BLYP gives AlAsO₄ (F4̄3m, no. 216) a unit-cell volume (24 atoms) of 499.7 Å³.
HSEsol gives Sc₃ZnO (Pm3̄m, no. 221) a volume of the conventional unit cell of 80.17 Å³, a number of formula units Z of 1 and a volume per atom of 16.03 Å³.